r²SCAN run on tetragonal SnTaHf2 (P4/mmm), 119Sn nuclear gamma resonance (NGR) spectrum finished: chemical isomer shift of tin relative to SnO2 or CaSnO3 = 1.60 mm/s, ΔEQ(Sn) = 0.13 mm/s, main component Vzz of the EFG tensor at Sn = -1.52 ×10²¹ V/m², Sn quadrupolar asymmetry parameter ηQ = 0.00
r²SCAN run on monoclinic SnAuAs2 (C2/m), 119Sn nuclear gamma resonance (NGR) spectrum finished: chemical isomer shift of tin relative to SnO2 or CaSnO3 = 2.74 mm/s, ΔEQ(Sn) = -1.05 mm/s, main component Vzz of the EFG tensor at Sn = 11.6 ×10²¹ V/m², Sn quadrupolar asymmetry parameter ηQ = 0.75